Formula	Symmetry	Method	Result	observed
HfSeS	F-43m, cubic	r2SCAN meta-GGA	energy of formation -1.67 eV/atom	-
antifluorite Li2S	Fm-3m	DFT (PBEsol)	energy of formation -1.36 eV/atom	formation enthalpy -446.9 kJ/mol (cubic, 298 K)
weberite-type Sm3NbO7	C2221, orthorhombic	r2SCAN meta-GGA	volume 14.1 Å³/atom	-
CuNBr	P-3m1, trigonal	HSE06 hybrid DFT	computed band gap 2.74 eV	-